Simulation summary

- cubic AgZnMn₄Se₈ (F4̄3m): r2SCAN Ag 4d PDOS at EF (states/eV/Ag atom) 0.10, Zn 3d PDOS at EF (states/eV/Zn atom) 0.007, Mn 3d PDOS at EF (states/eV/Mn atom) 0.27, Se 4p PDOS at EF (states/eV/Se atom) 0.36
- orthorhombic Ca₃Au₂Al₃ (Pnma): r2SCAN Ca 3d PDOS at EF (states/eV/Ca atom) 0.51, Au 5d PDOS at EF (states/eV/Au atom) 0.10, Al 3p PDOS at EF (states/eV/Al atom) 0.74
- L11 CoPt (R3̄m): r2SCAN Co 3d PDOS at EF (states/eV/Co atom) 1.13, Pt 5d PDOS at EF (states/eV/Pt atom) 0.46
- CuGa2Al (P21/m): r2SCAN Cu 3d PDOS at EF (states/eV/Cu atom) 0.087, Ga 4s PDOS at EF (states/eV/Ga atom) 0.075, Ga 4p PDOS at EF (states/eV/Ga atom) 0.22, Al 3p PDOS at EF (states/eV/Al atom) 0.20
- orthorhombic Pt₆AuZn₅ (Immm): r2SCAN Pt 5d PDOS at EF (states/eV/Pt atom) 0.22, Au 5d PDOS at EF (states/eV/Au atom) 0.11, Zn 3d PDOS at EF (states/eV/Zn atom) 0.008
- monoclinic Pd₅Pt₅Cu₂ (C2/m): r2SCAN Pd 4d PDOS at EF (states/eV/Pd atom) 1.23, Pt 5d PDOS at EF (states/eV/Pt atom) 1.49, Cu 3d PDOS at EF (states/eV/Cu atom) 0.34
- tetragonal Pd₄Pt₅Zn (P4/mmm): r2SCAN Pd 4d PDOS at EF (states/eV/Pd atom) 1.55, Pt 5d PDOS at EF (states/eV/Pt atom) 1.48, Zn 3d PDOS at EF (states/eV/Zn atom) 0.017
- monoclinic Pd₃AuZn₆ (P2₁/m): r2SCAN Pd 4d PDOS at EF (states/eV/Pd atom) 0.20, Au 5d PDOS at EF (states/eV/Au atom) 0.080, Zn 3d PDOS at EF (states/eV/Zn atom) 0.006
- orthorhombic Ca₅MgGa₆ (Immm): r2SCAN Ca 3d PDOS at EF (states/eV/Ca atom) 0.25, Ga 4s PDOS at EF (states/eV/Ga atom) 0.043, Ga 4p PDOS at EF (states/eV/Ga atom) 0.34
- rhombohedral La₈Ge₃Te₄S (R3̄m): r2SCAN+rVV10 S 3p PDOS at EF (states/eV/S atom) 0.029
- cubic La₄P₃ (I4̄3d): r2SCAN+rVV10 La 5d PDOS at EF (states/eV/La atom) 1.39, La 4f PDOS at EF (states/eV/La atom) 0.15, P 3p PDOS at EF (states/eV/P atom) 0.17
- orthorhombic Ti₃Ni₄Si₄ (Immm): r2SCAN Ti 3d PDOS at EF (states/eV/Ti atom) 0.31, Ni 3d PDOS at EF (states/eV/Ni atom) 0.14, Si 3p PDOS at EF (states/eV/Si atom) 0.050
- hexagonal SrRh₃Ge₂ (P6/mmm): r2SCAN Sr 4d PDOS at EF (states/eV/Sr atom) 0.12, Rh 4d PDOS at EF (states/eV/Rh atom) 0.37, Ge 4s PDOS at EF (states/eV/Ge atom) 0.026, Ge 4p PDOS at EF (states/eV/Ge atom) 0.24
- orthorhombic La₅Ru₂Pt₂ (Cmce): r2SCAN La 5d PDOS at EF (states/eV/La atom) 0.65, La 4f PDOS at EF (states/eV/La atom) 0.066, Ru 4d PDOS at EF (states/eV/Ru atom) 0.45, Pt 5d PDOS at EF (states/eV/Pt atom) 0.11
- monoclinic Mo₄Al₁₇ (C2/c): r2SCAN Mo 4d PDOS at EF (states/eV/Mo atom) 0.69, Al 3p PDOS at EF (states/eV/Al atom) 0.10
- tetragonal BaCa₂LaCu (P4/mmm): r2SCAN Ba 5d PDOS at EF (states/eV/Ba atom) 1.42, Ca 3d PDOS at EF (states/eV/Ca atom) 0.69, La 5d PDOS at EF (states/eV/La atom) 1.49, La 4f PDOS at EF (states/eV/La atom) 0.15, Cu 3d PDOS at EF (states/eV/Cu atom) 0.075
- tetragonal Hf₂Ga₃ (P4/m): r2SCAN Hf 5d PDOS at EF (states/eV/Hf atom) 0.74, Ga 4s PDOS at EF (states/eV/Ga atom) 0.039, Ga 4p PDOS at EF (states/eV/Ga atom) 0.19
- Zr2N (P42/mnm): r2SCAN Zr 4d PDOS at EF (states/eV/Zr atom) 0.55, N 2p PDOS at EF (states/eV/N atom) 0.082
- monoclinic LaMn₄Am₃O₁₂ (Pm): r2SCAN+U La 5d PDOS at EF (states/eV/La atom) 0.002, La 4f PDOS at EF (states/eV/La atom) 0.002, Mn 3d PDOS at EF (states/eV/Mn atom) 0.036, Am 6d PDOS at EF (states/eV/Am atom) 0.004, Am 5f PDOS at EF (states/eV/Am atom) 0.23, O 2p PDOS at EF (states/eV/O atom) 0.015
- CsK2CeBr8 (P2/m): r2SCAN+rVV10 Ce 5d PDOS at EF (states/eV/Ce atom) 0.00, Ce 4f PDOS at EF (states/eV/Ce atom) 1.65, Br 4p PDOS at EF (states/eV/Br atom) 0.002
- trigonal Ti₃PO₂ (P3̄m1): r2SCAN Ti 3d PDOS at EF (states/eV/Ti atom) 0.86, P 3p PDOS at EF (states/eV/P atom) 0.11, O 2p PDOS at EF (states/eV/O atom) 0.079
- tetragonal YPd₁₂Sn₃ (P4/mmm): r2SCAN Y 4d PDOS at EF (states/eV/Y atom) 0.15, Pd 4d PDOS at EF (states/eV/Pd atom) 0.083, Sn 5s PDOS at EF (states/eV/Sn atom) 0.014, Sn 5p PDOS at EF (states/eV/Sn atom) 0.12
- orthorhombic La₃GeP (Pmmn): r2SCAN+rVV10 La 5d PDOS at EF (states/eV/La atom) 0.77, La 4f PDOS at EF (states/eV/La atom) 0.071, Ge 4s PDOS at EF (states/eV/Ge atom) 0.010, Ge 4p PDOS at EF (states/eV/Ge atom) 0.17, P 3p PDOS at EF (states/eV/P atom) 0.098
- tetragonal Ni₅Zn₂Al (I4/mmm): r2SCAN Ni 3d PDOS at EF (states/eV/Ni atom) 0.65, Zn 3d PDOS at EF (states/eV/Zn atom) 0.016, Al 3p PDOS at EF (states/eV/Al atom) 0.27
- Sc6CoZn3 (P21/m): r2SCAN Sc 3d PDOS at EF (states/eV/Sc atom) 0.79, Co 3d PDOS at EF (states/eV/Co atom) 0.25, Zn 3d PDOS at EF (states/eV/Zn atom) 0.017
- CaFeCoGe2 (I-4m2): r2SCAN Ca 3d PDOS at EF (states/eV/Ca atom) 0.28, Fe 3d PDOS at EF (states/eV/Fe atom) 0.96, Co 3d PDOS at EF (states/eV/Co atom) 0.69, Ge 4s PDOS at EF (states/eV/Ge atom) 0.014, Ge 4p PDOS at EF (states/eV/Ge atom) 0.16
- La3FeGa5 (P-62m): r2SCAN La 5d PDOS at EF (states/eV/La atom) 0.59, La 4f PDOS at EF (states/eV/La atom) 0.065, Fe 3d PDOS at EF (states/eV/Fe atom) 0.67, Ga 4s PDOS at EF (states/eV/Ga atom) 0.024, Ga 4p PDOS at EF (states/eV/Ga atom) 0.27
- LaPd3Si2 (C2/m): r2SCAN La 5d PDOS at EF (states/eV/La atom) 0.56, La 4f PDOS at EF (states/eV/La atom) 0.072, Pd 4d PDOS at EF (states/eV/Pd atom) 0.26, Si 3p PDOS at EF (states/eV/Si atom) 0.46
- tetragonal V₃CrFe₂ (P4/mmm): r2SCAN V 3d PDOS at EF (states/eV/V atom) 0.77, Cr 3d PDOS at EF (states/eV/Cr atom) 0.23, Fe 3d PDOS at EF (states/eV/Fe atom) 0.28
- hexagonal Mg₃NiRh₂In₃ (P6̄2m): r2SCAN Ni 3d PDOS at EF (states/eV/Ni atom) 0.49, Rh 4d PDOS at EF (states/eV/Rh atom) 0.45, In 5s PDOS at EF (states/eV/In atom) 0.090, In 5p PDOS at EF (states/eV/In atom) 0.44
- CaV3Sb4 (Fmmm): r2SCAN Ca 3d PDOS at EF (states/eV/Ca atom) 0.15, V 3d PDOS at EF (states/eV/V atom) 0.81, Sb 5s PDOS at EF (states/eV/Sb atom) 0.012, Sb 5p PDOS at EF (states/eV/Sb atom) 0.17
- YPt2Al3 (P6/mmm): r2SCAN Y 4d PDOS at EF (states/eV/Y atom) 0.59, Pt 5d PDOS at EF (states/eV/Pt atom) 0.15, Al 3p PDOS at EF (states/eV/Al atom) 0.22